rVV10 predicts that Rh2I5Br (space group Cm) has an E_f of -0.7 eV/atom.
r2SCAN gives Au4InPd7 (space group #215) an E_f of 0.2 eV/atom.
r2SCAN gives TiGa2Al (space group #119) an E_f of -0.4 eV/atom.
optB88-vdW predicts that La4Y2C3Se3 (space group #12) (remark: doubtful: it includes the strain energy of another functional's geometry) has an E_f of -1.1 eV/atom.
r2SCAN gives Mn2Hg3Se2Te3 (space group #12) an E_f of -0.3 eV/atom.
When H4N2SO2 (Fdd2) is measured, the formation enthalpy is -129.3 kcal/mol (298 K). r2SCAN+rVV10 gives H4N2SO2 (space group #43) an E_f of -0.6 eV/atom.
r2SCAN gives HoVB4 (space group Cmmm) an E_f of -0.8 eV/atom.
r2SCAN+U predicts that LiTaMo2O6 (space group R3) has an E_f of -2.4 eV/atom.
WC predicts that Ba4AsSe2I (space group P2/m) (remark: doubtful: it includes the strain energy of another functional's geometry) has an E_f of -1.7 eV/atom.
PBEsol gives BaHgS2 (space group I4/mcm) an E_f of -1.1 eV/atom.
r2SCAN+D3(BJ)-ATM predicts that Zn3CdO2Se2 (space group C2) (remark: doubtful: it includes the strain energy of another functional's geometry) has an E_f of -1.1 eV/atom.
MS2 predicts that BaLuCu2Ge2 (space group #164) (remark: doubtful: it includes the strain energy of another functional's geometry) has an E_f of -0.6 eV/atom.
r2SCAN gives KSr2BiF8 (space group #139) an E_f of -3.5 eV/atom.
LDA gives Ga5P4As (space group Imm2) an E_f of -0.4 eV/atom.
r2SCAN+rVV10 gives Ba2Sn3Bi4 (space group #2) an E_f of -0.5 eV/atom.
LDA predicts that ordered Ga0.6Al0.4P0.2As0.8 (space group #8) (remark: doubtful: it includes the strain energy of another functional's geometry) has an E_f of -0.4 eV/atom.
PET-OMat-S (machine-learned potential) gives Pb4CaTe5 (space group #139) an E_f of -0.7 eV/atom.
WC gives InTaO4 (space group #65) (remark: doubtful: it includes the strain energy of another functional's geometry) an E_f of -2.4 eV/atom.
r2SCAN predicts that La4Zn2Al (space group #166) has an E_f of -0.2 eV/atom.
r2SCAN+SOC predicts that ordered In0.25Ga0.75As0.75Sb0.25 (space group #156) has an E_f of -0.3 eV/atom.
PBEsol gives Cs2AuSb (space group #63) an E_f of -0.5 eV/atom.
r2SCAN predicts that antiperovskite Mn3ZnN (space group #221) has an E_f of -0.4 eV/atom.
r2SCAN gives BaNiSn6 (space group #166) an E_f of -0.2 eV/atom.
r2SCAN predicts that YbB6 (space group #221) has an E_f of -0.5 eV/atom.